First-principles data

formula; symmetry; case; theory; ε_⊥ (normal to the (001) plane) [%]
CsNaBr2; P4/nmm; -0.75% biaxial strain in the (001) plane; DFT-HSE06; 0.289